Calculated properties

Pd4RuY5 (P4/mmm, No. 123)
functional: r²SCAN
partial DOS of Y 4d states at EF per eV and Y atom: 0.53
partial DOS of Ru 4d states at EF per eV and Ru atom: 0.27
partial DOS of Pd 4d states at EF per eV and Pd atom: 0.14

CoFeS4 (P21/c, No. 14)
functional: r²SCAN
partial DOS of Co 3d states at EF per eV and Co atom: 0.56
partial DOS of Fe 3d states at EF per eV and Fe atom: 0.35
partial DOS of S 3p states at EF per eV and S atom: 0.13

As4Hf2Ni3PdTi (Pm, No. 6)
functional: r²SCAN
partial DOS of Hf 5d states at EF per eV and Hf atom: 0.13
partial DOS of Ti 3d states at EF per eV and Ti atom: 0.27
partial DOS of Ni 3d states at EF per eV and Ni atom: 0.13
partial DOS of Pd 4d states at EF per eV and Pd atom: 0.048
partial DOS of As 4s states at EF per eV and As atom: 0.004
partial DOS of As 4p states at EF per eV and As atom: 0.054

Ag2Ca3Ga4 (C2/m, No. 12)
functional: r²SCAN
partial DOS of Ca 3d states at EF per eV and Ca atom: 0.33
partial DOS of Ag 4d states at EF per eV and Ag atom: 0.050
partial DOS of Ga 4s states at EF per eV and Ga atom: 0.023
partial DOS of Ga 4p states at EF per eV and Ga atom: 0.50

ZnGa4Sn (C2/m)
functional: r²SCAN
partial DOS of Zn 3d states at EF per eV and Zn atom: 0.013
partial DOS of Ga 4s states at EF per eV and Ga atom: 0.087
partial DOS of Ga 4p states at EF per eV and Ga atom: 0.31
partial DOS of Sn 5s states at EF per eV and Sn atom: 0.086
partial DOS of Sn 5p states at EF per eV and Sn atom: 0.38

S2Se4V3 (P-6m2, No. 187)
functional: r2SCAN+rVV10
partial DOS of V 3d states at EF per eV and V atom: 0.16
partial DOS of Se 4p states at EF per eV and Se atom: 0.019
partial DOS of S 3p states at EF per eV and S atom: 0.033

Cr4MoV5 (P4/mmm, No. 123)
functional: r²SCAN
partial DOS of V 3d states at EF per eV and V atom: 0.87
partial DOS of Mo 4d states at EF per eV and Mo atom: 0.51
partial DOS of Cr 3d states at EF per eV and Cr atom: 0.63

Sc4In3Sn (Pmma)
functional: r²SCAN
partial DOS of Sc 3d states at EF per eV and Sc atom: 0.92
partial DOS of In 5s states at EF per eV and In atom: 0.037
partial DOS of In 5p states at EF per eV and In atom: 0.24
partial DOS of Sn 5s states at EF per eV and Sn atom: 0.040
partial DOS of Sn 5p states at EF per eV and Sn atom: 0.18

Al5Fe2La (Immm, No. 71)
functional: r²SCAN
partial DOS of La 5d states at EF per eV and La atom: 0.35
partial DOS of La 4f states at EF per eV and La atom: 0.070
partial DOS of Fe 3d states at EF per eV and Fe atom: 0.83
partial DOS of Al 3p states at EF per eV and Al atom: 0.19

FeScZr3 (Pnma, No. 62)
functional: r²SCAN
partial DOS of Sc 3d states at EF per eV and Sc atom: 0.83
partial DOS of Zr 4d states at EF per eV and Zr atom: 0.84
partial DOS of Fe 3d states at EF per eV and Fe atom: 0.34

NS3Se3Y8 (R-3m, No. 166)
functional: r²SCAN
partial DOS of Y 4d states at EF per eV and Y atom: 0.49
partial DOS of N 2p states at EF per eV and N atom: 0.025
partial DOS of Se 4p states at EF per eV and Se atom: 0.046
partial DOS of S 3p states at EF per eV and S atom: 0.046

La6Bi2TeSe3 (C2/m)
functional: r2SCAN+rVV10
partial DOS of La 5d states at EF per eV and La atom: 0.62
partial DOS of La 4f states at EF per eV and La atom: 0.14
partial DOS of Bi 6s states at EF per eV and Bi atom: 0.002
partial DOS of Bi 6p states at EF per eV and Bi atom: 0.11
partial DOS of Te 5s states at EF per eV and Te atom: 0.002
partial DOS of Te 5p states at EF per eV and Te atom: 0.055

AsPdZr4 (P4/mcc, No. 124)
functional: r²SCAN
partial DOS of Zr 4d states at EF per eV and Zr atom: 1.01
partial DOS of Pd 4d states at EF per eV and Pd atom: 0.16
partial DOS of As 4s states at EF per eV and As atom: 0.028
partial DOS of As 4p states at EF per eV and As atom: 0.11

MnTe2Ti6 (P-62m, No. 189)
functional: r²SCAN
partial DOS of Ti 3d states at EF per eV and Ti atom: 0.84
partial DOS of Mn 3d states at EF per eV and Mn atom: 0.52
partial DOS of Te 5s states at EF per eV and Te atom: 0.005
partial DOS of Te 5p states at EF per eV and Te atom: 0.035

GdLi8O6 (R-3, No. 148)
functional: r²SCAN
partial DOS of Gd 5d states at EF per eV and Gd atom: 0.017
partial DOS of Gd 4f states at EF per eV and Gd atom: 0.85
partial DOS of O 2p states at EF per eV and O atom: 1.06

Sc4ZrGa5 (P4/mmm)
functional: r²SCAN
partial DOS of Sc 3d states at EF per eV and Sc atom: 0.84
partial DOS of Zr 4d states at EF per eV and Zr atom: 0.89
partial DOS of Ga 4s states at EF per eV and Ga atom: 0.036
partial DOS of Ga 4p states at EF per eV and Ga atom: 0.23